Simulation summary

When the (01-18) surface of Ti3WC4 [R-3m] is calculated with RPBE (remark: on (01−18), O next to Ti, H to C), the DFT-RPBE energy of side-by-side H2O dissociation products is -0.35 eV.